First-principles data

formula	space group	lab value	functional	computed band gap E_g [eV]
4H-SnSe2	P6_3mc	SnSe2 (CdI2 type (C6), P-3m1): band gap = 1.0 eV (indirect)	an optimally tuned hybrid with spin-orbit coupling	0.8
Na3Sr2YbBi3	Amm2	-	r²SCAN+rVV10	0.0
TaRhGe	Pnma	-	DFT-HSE06	0.0
Mg5CBi2	Pnma	-	r²SCAN+rVV10	0.0